r2SCAN with HSE06 band edges gives the Zn$_{\mathrm{Ga}}$ defect in α′-Ga$_{2}$S$_{3}$ (Cc) (4a position with (x, y, z) = (0.16, 0.4, 0.49)) (remark: further charges may be stable) a free-to-bound emission linewidth at 300 K (electron capture in charge state 0) of 0.37 eV.
r2SCAN meta-GGA gives FeInSc$_{2}$ (P4/mmm) a total magnetic moment per atom of 0.00 μ_B/atom.
DFT (PBEsol) predicts that wurtzite AsGa (under biaxial strain of -1% in the (11$\bar{2}$0) plane) has a lowest q = 0 optical phonon frequency ν$_{opt}$ (minus sign if imaginary) of 53.26 cm-1 and a lattice contribution to the thermal conductivity normal to the c axis at 300 K of 33.08 W/mK. When unstrained AsGa (F-43m) is measured, the thermal conductivity is 46 W/(m K) (300 K).
HSE06 + spin-orbit coupling predicts that electrons in HgTe (P3221) has a thermopower S with 1e+18 carriers/cm³ at 300 K of -354 μV/K, a thermopower S with 1e+19 carriers/cm³ at 300 K of -183 μV/K and a thermopower S with 1e+20 carriers/cm³ at 300 K of -104 μV/K.
r2SCAN meta-GGA gives Sm3Tl5 (Cmcm) an unscreened intraband plasma energy of 2.92 eV, a minimum unscreened plasma energy over polarizations of 2.73 eV, an energy of the lowest-lying plasmon of 11.17 eV, a localised surface plasmon Q factor (−ε$_{1}$/ε$_{2}$) for 633 nm light of 0.13, a fraction of incident sunlight absorbed by an opaque specimen of 40 % and a visible transmittance T$_{vis}$ at a film thickness of 10 nm of 22 %.
r2SCAN+rVV10 gives Cs2AcBiSe4 (P2/m) an electron m* (∥ b) of 0.17 m₀, an electron effective mass m$_{e}$* at 9° to [101] of 0.60 m₀ and an electron effective mass m$_{e}$* at 2° to [10$\bar{1}$] of 2.0 m₀.
r2SCAN meta-GGA predicts that CdK$_{2}$O$_{10}$Se$_{2}$ (P$\bar{1}$) has a cell volume per atom of 16.1 A^3/atom.
r2SCAN+D4 gives In2Al5P3As4 (R3m) a calculated minimum direct band gap of 1.971 eV.
DFT (PBEsol) predicts that the (11$\bar{2}$0) surface of Ir$_{3}$Zn (P$\bar{6}$m2) (d$_{slab}$ = 8.2 Å) has a workfunction of 4.89 eV.
r2SCAN+U gives Fe$_{6}$O$_{32}$Ti$_{6}$Zn$_{11}$ (R32) a maximum magnetic moment on an individual atom of 4.01 μB, a μ$_{0M}$ of 0.00 T and an energy of the lowest non-ferromagnetic order relative to the ferromagnetic state of -3 meV per magnetic atom.
r2SCAN meta-GGA gives MnOsSi2 (P21) (remark: doubtful) a spin polarization near the Fermi level of -59.08 %.
DFT (PBEsol) predicts that the (001) surface of AuAg2Sn4 (C2/m) (11.0 Å film) has a workfunction of 4.16 eV.
r2SCAN meta-GGA predicts that Mg4Ni3Rh (R-3m) has a 3d orbital population per Ni atom (occupied states) of 9.1, a band center ε_3d − E$_{F}$ of occupied Ni states of -1.62 eV, a 4d orbital population per Rh atom (occupied states) of 9.0 and a band center ε_4d − E$_{F}$ of occupied Rh states of -2.28 eV.
r2SCAN+rVV10 predicts that C11H11N3O3 (P21) has an electron DOS effective mass of 25 m₀, a conduction band effective density of states N$_{c}$ at 300 K of 3.2e+21 per cm³, an energy difference between the first and second conduction bands of 0.00 eV, an effective mass of holes of 22 m₀, a hole DOS mass m$_{dh}$ of 15 m₀ and a VB effective density of states at 300 K of 1.4e+21 per cm³.
r2SCAN meta-GGA gives F$_{5}$FrS (Pnma) a 3p orbital population per S atom (occupied states) of 1.8, an occupied S 3p band centre relative to the VBM of -6.21 eV, a 2p orbital population per F atom (occupied states) of 5.4 and an occupied F 2p band centre relative to the VBM of -3.64 eV.
r2SCAN+rVV10 predicts that Br$_{2}$Cl$_{4}$Rb$_{2}$Rh (I4/mmm) has a local magnetic moment on Rh of 0.51 μB and a local magnetic moment on Br of 0.09 μB.